DFT results

- Ca2Rh2Al in Immm: r²SCAN ρ(300 K) 13 uOhm cm
- tetragonal Bi2PdO4 in I4cm: r²SCAN interband ε2 at 3 eV 2.0, interband ε2 at 5 eV 7.1
- a-ZrAlO (atomic ratio Zr:Al:O = 18.2:18.2:63.6), Nb_Al: HSE06 (remark: this method missed its lab check; a learned potential made the glass) standard deviation of the site distribution of vertical levels for the +2 to +1 transition, referenced to the valence band top 0.29 eV, standard deviation of the site distribution of vertical levels for the +1 to +2 transition, referenced to the valence band top 0.29 eV, standard deviation of the site distribution of vertical levels for the +1 to 0 transition, referenced to the valence band top 0.16 eV, standard deviation of the site distribution of vertical levels for the 0 to +1 transition, referenced to the valence band top 0.29 eV, standard deviation of the site distribution of vertical levels for the -1 to 0 transition, referenced to the valence band top 0.30 eV
- tetragonal LaNiIrGa2 in P4/nmm: r²SCAN (remark: metallic, and in good metals electrons carry most of the heat) bulk modulus divided by modulus of rigidity 2.66, longitudinal sound velocity 4.33 km s⁻¹, S-wave velocity VS 2.17 km s⁻¹, Debye sound velocity vD 2.43 km s⁻¹, T_Debye 276 K, lower limit of lattice thermal conductivity 0.70 W m⁻¹ K⁻¹
- monoclinic Li3Ca2OsO6 in C2/m: r²SCAN average spin moment ms per Os site including the moments it induces 3 μB
- hexagonal Ba3SrGa3 in P6_3/mmc: r²SCAN G-modulus 12.2 GPa, Young's modulus (Y) 31.1 GPa, Poisson's ratio σ 0.27, volumetric mass density 4.84 g/cm^3, inverse volume compressibility 22.6 GPa, universal elastic anisotropy (AU) 0.96
- D023-ZrGa3, (114) surface plane, top layer ZrGa3, then ZrGa3: r²SCAN scalar surface stress ½ Tr f (positive if tensile) 2.4 N/m
- orthorhombic K3Eu(BO3)2 in Pnnm: r²SCAN effective DOS Nv (T = 300 K) 8e+19 per cm³, VB1–VB2 splitting in the spin channel of the VBM 0.00 eV, energy separation between the spin-up and spin-down valence-band maxima 0.17 eV
- orthorhombic K2Ce2S5 in Cmce: r2SCAN+rVV10 electron density-of-states effective mass 12 m₀, effective density of states at the conduction band edge at room temperature 1.1e+21 per cm³, splitting between the lowest and second-lowest conduction bands 0.00 eV, effective mass (holes) 1.6 m₀, hole density-of-states effective mass 4.4 m₀, effective DOS Nv (T = 300 K) 2.3e+20 per cm³
- WTeSe in P-6m2: r2SCAN+rVV10 rms displacement of W along c at 298 K 0.066 Å, u_rms of W perpendicular to c at 298 K 0.073 Å, rms displacement of Te along c at 298 K 0.074 Å, u_rms of Te perpendicular to c at 298 K 0.076 Å, rms displacement of Se along c at 298 K 0.072 Å, u_rms of Se perpendicular to c at 298 K 0.078 Å
- triclinic RaFe2I8 in P-1: r2SCAN+U+rVV10 largest local spin moment inside an integration sphere 3.83 μB
- monoclinic Cr2Ge3O10 in Cm: r2SCAN+rVV10 G-modulus 134 GPa, Young's modulus (Y) 342 GPa